We ran r2SCAN meta-GGA on CeNiC2 (Amm2) and found that its magnetic moment is 0.00 μB per atom.